* hexagonal TiAl3 (P63/mmc, No. 194): r2SCAN meta-GGA imaginary part of the interband dielectric function at 3 eV 22, imaginary part of the interband dielectric function at 5 eV 18
* Pd2Ni (I4/mmm), neutral Ni vacancy, 27-atom cell, Pd-rich: r2SCAN meta-GGA defect formation enthalpy ΔH_f 1.1 eV
* trigonal RbNpVCl6 (P-31c, No. 163): r²SCAN+U+rVV10 volume 31 Å³ per atom
* CuSi3P4 (Fmm2): r2SCAN meta-GGA reflection dip wavelength λ_dip 690 nm, reflectivity at the dip 26 %